## MgAg8Sn2 (Immm)
r2SCAN results
absorption cross section per unit volume of a small sphere in water from 400 to 700 nm: 21 μm²/μm³
absorption cross section per unit volume of a small sphere in water from 700 to 1350 nm: 2.0 μm²/μm³

## NbVB4 (Immm)
r2SCAN results
unscreened plasma frequency: 4.72 eV
v_F,rms: 5.14 ×10⁵ m/s
ρ_0λ product: 12.1 ×10⁻¹⁶ Ω m²
smallest intraband plasma frequency: 4.39 eV
max. plasma freq.: 4.99 eV
best-axis ρλ: 11.0 ×10⁻¹⁶ Ω m²

## Ta4Ni9Cu3 (Pmm2)
r2SCAN results
density of states at the Fermi energy: 0.45 per eV per atom

## SnTe (R-3m), +1.5% biaxial strain in the (0001) plane
r2SCAN+rVV10 results
out-of-plane strain ε_⊥ for the (0001) orientation: -1.837 %